Simulation summary

Task: estimate the r²SCAN+rVV10 result for BaSrMgSbAs [Cmc2_1].
Answer: root-mean-square displacement of Ba along one axis at 0 K 0.040 angstrom, root-mean-square displacement of Sr along one axis at 0 K 0.047 angstrom, root-mean-square displacement of Mg along one axis at 0 K 0.061 angstrom, root-mean-square displacement of Sb along one axis at 0 K 0.040 angstrom and root-mean-square displacement of As along one axis at 0 K 0.046 angstrom

Q: What does r2SCAN meta-GGA give for langasite-type Ba3Ga2Ge4O14?
A: The root-mean-square displacement of Ba along one axis at 0 K is 0.036 angstrom, the root-mean-square displacement of Ga along one axis at 0 K is 0.038 angstrom, the root-mean-square displacement of Ge along one axis at 0 K is 0.035 angstrom and the root-mean-square displacement of O along one axis at 0 K is 0.058 angstrom.

Task: estimate the r2SCAN meta-GGA result for Sr2BiRuO6 [P2_1/c].
Answer: root-mean-square displacement of Sr along one axis at 0 K 0.043 angstrom, root-mean-square displacement of Bi along one axis at 0 K 0.032 angstrom, root-mean-square displacement of Ru along one axis at 0 K 0.031 angstrom and root-mean-square displacement of O along one axis at 0 K 0.064 angstrom

Q: What does r2SCAN meta-GGA give for La2Cu2O5 [C2/m]?
A: The root-mean-square displacement of La along one axis at 0 K is 0.033 angstrom, the root-mean-square displacement of Cu along one axis at 0 K is 0.040 angstrom and the root-mean-square displacement of O along one axis at 0 K is 0.059 angstrom.